Calculated properties

KHgBi (P6$_3$/mmc, no. 194) by HSE06 => unit cell volume 227.5 Å³, number of formula units Z 2